Calculated properties

tetragonal SnSi₄CGe₄ (I4̄m2, No. 119) by vdW-DF2 -> density of states within about 0.4 eV of the Fermi level 0.162 states/eV per atom